First-principles data

Compound & Symmetry & Method & Remark & Electronic contribution to the electro-optic coefficient r63 [pm/V] & Electronic contribution to the electro-optic coefficient r41 [pm/V] \\
\hline
tetragonal HfN2Zn & No. 122 & DFT (r2SCAN) & signs depend on the cell's orientation & -2.50 & -2.38 \\